PET-OMat-S (machine-learned potential) run on Hf4SnC2Se [P-6m2] (remark: without LO-TO splitting) finished: highest-frequency Γ mode without LO–TO splitting = 578 cm⁻¹